| formula | space group | case | measured | functional | remark | result |
|---|---|---|---|---|---|---|
| calcium copper tantalum oxide (Ca2CuTaO6) | P2_1/c | (10-2) slab | - | r²SCAN | - | surface energy 1.43 J/m2 |
| Ta5Rh4Pd | P4/mmm | - | - | r²SCAN | - | reflectance (450 nm) 57 %; reflectance (550 nm) 58 %; reflectance (633 nm) 54 %; reflectance (650 nm) 53 % |
| Na3Np2TaN6 | C2/m | - | - | r²SCAN | - | theoretical least direct gap 0.32 eV; theoretical band gap with spin-orbit coupling 0.18 eV |
| scandium(III) sulfide (Sc2S3) | Immm | - | Sc2S3 (Fddd): formation enthalpy -1171.5 kJ/mol (298 K) | r²SCAN | - | formation energy -2.18 eV/atom |
| tetragonal ZrAl3(001) with a hexagonal MoN(10-10) overlayer | - | - | - | r2SCAN+rVV10 | - | work of separation 3.72 J/m²; shortest distance across 1.96 Å |
| delafossite CoPdO2 | R-3m | - | a = 2.83, c = 17.743 Å (delafossite) | r2SCANh | - | lattice constant a 2.820 Å; lattice constant c 17.678 Å |
| Pb2SCl2 | P-3m1 | - | - | r2SCAN+rVV10 | - | hole mass (in the ab plane) 0.63 m_e; hole mass (along c) 1.4 m_e |
| Mo1 O6 Sb2 | Aea2 | - | - | r²SCAN | - | electronic permittivity 5.62; lowest optical vibration at Γ -26 cm⁻¹; highest vibration at Γ, with the longitudinal shift 966 cm⁻¹ |
| In4P3As | Amm2 | - | - | r²SCAN | - | formation energy -0.37 eV/atom |
| hcp aluminum | - | +1.6% uniaxial strain parallel to [0001] | - | HSE06 | without LO-TO splitting | highest zone-center phonon frequency 291 cm-1 |
| Ba-La compound BaLa3 | R-3m | - | - | PET-OMAD-S (machine-learned potential) | - | lowest optical phonon at the zone centre (negative if imaginary) -47.25 cm⁻¹ |
| Cu2 Ga2 Hf2 Ni1 Pd1 | P-4m2 | - | - | r²SCAN | - | states at Fermi level with spin-orbit coupling 0.33 per eV per atom |
| hexagonal lithium zinc antimonide | - | - | - | r²SCAN | - | largest shear thickness coupling k2 0.9 %; largest clamped film e31f 0.44 C/m²; largest harvesting figure 0.71 GPa |
| ordered Mg0.5Hg0.5O | R-3m | - | - | r²SCAN | - | shear modulus 29.4 GPa; Young's modulus 80.9 GPa |
| C12H14I6N2 | P-1 | - | - | r2SCAN+rVV10 | - | electron density of states mass 6.2 m_e; effective density of conduction states at 300 K 3.8e+20 per cm³; distance to the next conduction band 0.37 eV; hole mass 2.8 m_e; hole density of states mass 2.9 m_e; effective density of valence states at 300 K 1.2e+20 per cm³ |
| SrLaAsSe | R3m | Y on Sr's site, in the growth that favours it most | - | r2SCAN+rVV10 with HSE06 band edges | - | formation energy with Fermi level in mid gap -0.27 eV |
| BeCdGe2As4 | I-4 | - | - | PBEsol | - | formation energy -0.07 eV/atom |
| C6 Ca3 Fe1 Mg2 O18 | P-1 | - | - | r2SCAN+U | - | rms displacement at 298 K (O, a) 0.093 Å; rms displacement at 298 K (O, b) 0.110 Å; rms displacement at 298 K (O, c) 0.098 Å |
| Ce1 K3 O8 P2 | P2_1/m | - | - | r2SCAN+U | - | bulk modulus 56 GPa |
| Ge1 O5 Sr3 | P4/ncc | Ge self-interstitial, growth conditions most conducive to defect formation | - | r2SCAN with HSE06 band edges | further charges may be stable | formation energy with Fermi level at valence band top (charge -2) 12.51 eV |
| Y-Ni-Pd compound Y2NiPd | Pmn2_1 | - | - | r²SCAN | - | quadrupole coupling size (Pd) 116 MHz; highest NQR line (Pd) 33.4 MHz |
| rubidium silicide (RbSi) | P3m1 | - | - | HLE17 | - | density of states within about 0.2 eV of the Fermi level 0.342 states/eV per atom; mean Fermi velocity 3.158 10⁵ m/s |
| ordered Hf0.5Zr0.5Pd | Pmmm | using the HfZrAu2 cell parameters | - | r²SCAN | doubtful | Drude plasma energy (mean over directions) 5.954 eV |
| Sc-Hf-Ru-Cu compound ScHfRuCu | F-43m | - | - | HSE06 | - | lowest optical phonon at the zone centre (negative if imaginary) 130.8 cm⁻¹ |
| yttrium magnesium ruthenium boride (Y2MgRu5B2) | P4/mbm | 99Ru Mössbauer spectrum | - | r²SCAN | - | mean isomer shift against Ru metal -0.26 mm/s |
| Mn4 N12 O1 P6 | I-43m | - | - | r²SCAN | - | net magnetic moment 0.00 μB/atom |
| Se2 Te1 Zn3 | Cc | As dopant on a Se site | - | r2SCAN+rVV10, against HSE06's band edges | - | defect's deepest level, from the nearer band edge 0.44 eV; defect's acceptor level, above the valence-band top 0.44 eV |
| TbCoC2 | Amm2 | - | - | r²SCAN | - | states at the Fermi level per eV per atom of its element (Tb 5d) 0.24; states at the Fermi level per eV per atom of its element (Co 3d) 0.77; states at the Fermi level per eV per atom of its element (C 2p) 0.12 |
| Zr-Fe-Cu compound Zr4FeCu3 | P4/mmm | - | - | r²SCAN | - | site moments (Fe) -1.86 μB |
| ordered SrSe0.2S0.8 | C2/m | Tb dopant on a Sr site, Wyckoff position 4i (0.4, 0, 0.6), at the chemical potential limit that most favours the defect | - | r2SCAN+rVV10 with HSE06 band edges | further charges may be stable | formation energy with Fermi level at valence band top (charge +1) -2.55 eV; formation energy with Fermi level at valence band top (charge 0) 0.69 eV |
| Ba-Ca-Ir compound BaCa3Ir | P6_3/mmc | - | - | r²SCAN | - | net magnetic moment 0.12 μB/atom |
| Ag2SiO3 | P212121 | interstitial Ag | - | r2SCAN with HSE06 band edges | - | transition level above valence band (+1/0) 1.93 eV; transition level below conduction band (+1/0) 0.09 eV |